Simulation summary

Formula  Space group  Case  Theory  Result
Ag3SbTe3  R-3, No. 148  -  r2SCAN+rVV10  4d orbital population per Ag atom (occupied states) 9.9; silver 4d band centre (filled states only, valence band top at zero) -4.41 eV; 5s orbital population per Sb atom (occupied states) 1.9; antimony 5s band centre (filled states only, valence band top at zero) -8.96 eV; 5p orbital population per Sb atom (occupied states) 2.7; 5s orbital population per Te atom (occupied states) 1.9
BaYCr2O8  C2, No. 5  -  r2SCAN+U  d(log moment)/d(log volume) 0.13; K 53.5 GPa
Y5Sb4S(110) surface  I4/m, No. 87  outermost layer YSb, subsurface Sb  r2SCAN+rVV10  directionally averaged tensile surface stress 1.2 N/m
Ba2YScO5  Cmc21, No. 36  -  r²SCAN  electron DOS effective mass 0.82 mₑ; NC (300 K) 1.9e+19 per cm³; energy separation to the next conduction band 0.62 eV; effective mass of a hole (m*h) 6.3 mₑ; DOS effective mass m*_DOS (holes) 5.9 mₑ; NV (300 K) 3.6e+20 per cm³
Hf3FeRh2GaAl2  Imm2, No. 44  -  r²SCAN  4s orbital population per Ga atom (occupied states) 1.1; band center ε_4s − EF of occupied Ga states -6.96 eV; 4p orbital population per Ga atom (occupied states) 2.4; band center ε_4p − EF of occupied Ga states -3.02 eV; 3p orbital population per Al atom (occupied states) 2.3; band center ε_3p − EF of occupied Al states -3.01 eV
Li2AcAlSe3S  Cm, No. 8  -  SCAN0  atomic volume 22.9 Å^3/atom
MgTcBr6  P-31m, No. 162  -  r2SCAN+rVV10  atomic volume 29.3 Å^3/atom
Sc4PtZn3  Pmmm, No. 47  -  r²SCAN  atomic volume 18.2 Å^3/atom